| Formula | Space group | Functional | Result |
|---|---|---|---|
| tetragonal Pd1 Rh1 Ti4 | P4/mmm | r2SCAN+SOC | cell volume V 93.40 Å³; number of formula units Z 1 |
| orthorhombic Nb8 Ta1 | Immm | DFT-PBEsol | cell volume V (Z = 2) 314.7 Å³ |
| tetragonal Hg1 Mg1 Te2 | P-4m2 | r2SCAN+rVV10 | cell volume V 136.0 Å³; number of formula units Z 1 |
| ZrHfC2 | Pmmn | DFT-r2SCAN | cell volume V 102.1 Å³; number of formula units Z 2 |
| baddeleyite-type TaNO | - | DFT-PBE | cell volume V (Z = 4) 130.4 Å³ |
| monoclinic Mg1 N8 Nb8 O24 Sr15 | Cm | DFT-r2SCAN | cell volume V 1646 Å³; number of formula units Z 2 |
| hexagonal Cs1 I3 Mn1 | P6_3/mmc | DFT-PBE | cell volume V (10 atoms) 423.8 Å³ |
| YScSi2O7 | C2 | DFT-r2SCAN | cell volume V (22 atoms) 268.3 Å³ |
| monoclinic Ba1 Mo2 O16 Sr1 V4 | C2/m | DFT-PBEsol | cell volume V 730.7 Å³; number of formula units Z 2 |
| rhombohedral Al1 Hf2 N1 | R-3m | MS-B86bl | cell volume V (hexagonal axes, 12 atoms) 188.4 Å³ |
| stishovite (SiO2) | - | r2SCAN+D3(BJ)-ATM | cell volume V (Z = 2) 46.51 Å³ |
| orthorhombic Ga1 Li1 O2 | Pna2_1 | PBE0 | cell volume V 172.3 Å³; number of atoms in the cell 16 |
| ScPt2Si2 | I4/mmm | HISS | cell volume V 157.8 Å³; number of atoms in the cell 10 |
| trigonal H6 In1 Na1 Ru1 | P312 | DFT-PBEsol | cell volume V (Z = 1) 100.9 Å³ |
| monoclinic Co1 Ir2 Zr1 | C2/m | DFT-PBEsol | cell volume V 114.9 Å³; number of atoms in the cell 8 |
| orthorhombic Co1 Fe2 Se4 | Pban | DFT-r2SCAN | cell volume V (14 atoms) 335.6 Å³; volume per atom 23.97 Å³ |